First-principles data

| Compound | Space group | Theory | Result |
|---|---|---|---|
| HgSnSTe | P4/mmm | r²SCAN | volume of the unit cell (4 atoms) 107.1 Å³ |
| rutile-type MnF₂ | - | r²SCAN | cell volume 78.36 Å³; number of formula units Z 2; volume per atom 13.06 Å³ |
| W₂NiB₃ | Cmcm, No. 63 | r²SCAN | unit cell volume 231.4 Å³; number of atoms in the cell 24; volume per atom 9.640 Å³ |
| KNaCeCl6 | Cm | GGA-PBEsol | cell volume V (18 atoms) 536.1 Å³ |
| Mg₂TiAu₃ | P4/mmm, No. 123 | r²SCAN | unit cell volume 104.1 Å³; number of formula units Z 1; volume per atom 17.35 Å³ |
| In3Ga2Sb5 | R3m | DFT-LDA | unit cell volume (hexagonal axes) 941.5 Å³; number of atoms in the cell 30 |
| Ga₅P₂As₂Sb | I-4m2, No. 119 | GFN1-xTB (tight binding) | unit-cell volume 486.4 Å³; number of formula units Z 2 |
| SrCoSn₃ | I4mm, No. 107 | r²SCAN | unit cell volume (10 atoms) 242.2 Å³; volume per atom 24.22 Å³ |